First-principles data

HSE06+D3 run on CoMnSe2 [R3m, no. 160] finished: total magnetic moment per formula unit = 0.00 μ_B
r2SCAN+rVV10 run on Cs2RbInCl6 [Fm-3m, no. 225] finished: total magnetic moment per formula unit = 0.00 μ_B
rev-vdW-DF2 run on (S2Cl2)(I2) [C2/c] finished: total magnetic moment per formula unit = 0.00 μ_B
OFR2 run on MnCo2In [Fm-3m, no. 225] (remark: other calculations of this phase find no net moment) finished: total magnetic moment per formula unit = 4.52 μ_B
DFT (r2SCAN) run on Li2CoGeS4 [Pc, no. 7] finished: total magnetic moment per formula unit = 0.00 μ_B
hybrid DFT (HSE06) run on CoCu7 [Fm-3m, no. 225] (remark: not the ground state) finished: total magnetic moment per formula unit = 2.08 μ_B
r2SCAN+rVV10 run on beta-B2O3 [Cmc21] finished: total magnetic moment per formula unit = 0.00 μ_B
DFT (r2SCAN) run on antiperovskite Sm3AlC (remark: 4f moments left out) finished: total magnetic moment per formula unit = 0.00 μ_B
DFT (r2SCAN) run on Ti2B2O [P-6m2] finished: total magnetic moment per formula unit = 0.00 μ_B
r2SCAN+U run on α-Sr2CrO4 [I4/mmm] finished: total magnetic moment per formula unit = 0.00 μ_B
DFT (r2SCAN) run on Zr6O [P-31c] finished: total magnetic moment per formula unit = 0.00 μ_B
mBEEF run on MoNi3Co2 [P-6m2, no. 187] (remark: another spin order may be lower) finished: total magnetic moment per formula unit = 5.43 μ_B
DFT (PBEsol) run on V5Au7 [C2/m, no. 12] (remark: another spin order may be lower) finished: total magnetic moment per formula unit = 4.36 μ_B
DFT (r2SCAN) run on Mn2FeAl [Imm2, no. 44] finished: total magnetic moment per formula unit = 0.00 μ_B
hybrid DFT (HSE06) run on MgAl2As2S [Cmc21] finished: total magnetic moment per formula unit = 0.00 μ_B
DFT (PBEsol) run on TiH [P-42m] finished: total magnetic moment per formula unit = 0.00 μ_B